Calculated properties

Compound & Functional & Remark & Result \\
\hline
a-HfSiO$_{4}$ with a crystalline HfMoN$_{2}$ metal gate, interfacial oxygen 4.5 nm⁻² & r2SCAN & a learned potential made the glass & vacuum work function of the electrode cleaved from the insulator 5.096 eV \\
a-ZrO$_{2}$ with a crystalline Ir$_{3}$Ru metal gate, interfacial oxygen 4.5 nm⁻² & r2SCAN & a learned potential made the glass & vacuum work function of the electrode cleaved from the insulator 6.129 eV; work of separation with slabs frozen at the interface geometry 2.044 J/m² \\
NbTc on amorphous HfO2 & r2SCAN & a learned potential made the glass & vacuum work function of the electrode cleaved from the insulator 3.969 eV; work of separation with slabs frozen at the interface geometry 2.851 J/m² \\
a-ZrO$_{2}$ with a crystalline Ta$_{3}$HfN$_{4}$ metal gate, interfacial oxygen 4.5 nm⁻² & r2SCAN & a learned potential made the glass & vacuum work function of the electrode cleaved from the insulator 6.081 eV \\
a-Al$_{2}$O$_{3}$ with a largely disordered Al$_{3}$Au metal gate, interfacial oxygen 2 nm⁻² & r2SCAN & a learned potential made the glass & vacuum work function of the electrode cleaved from the insulator 4.586 eV; work of separation with slabs frozen at the interface geometry 2.797 J/m² \\
a-HfO$_{2}$ with a crystalline NbPt metal gate, interfacial oxygen 7 nm⁻² & r2SCAN & a learned potential made the glass & vacuum work function of the electrode cleaved from the insulator 5.467 eV; work of separation with slabs frozen at the interface geometry 3.692 J/m² \\
a-Al$_{2}$O$_{3}$ with a Hf$_{3}$Ta metal gate & r2SCAN & a learned potential made the glass & vacuum work function of the electrode cleaved from the insulator 3.522 eV; work of separation with slabs frozen at the interface geometry 3.676 J/m² \\
Sb on amorphous HfO2 & r2SCAN & a learned potential made the glass & vacuum work function of the electrode cleaved from the insulator 4.38 eV; work of separation with slabs frozen at the interface geometry 0.334 J/m² \\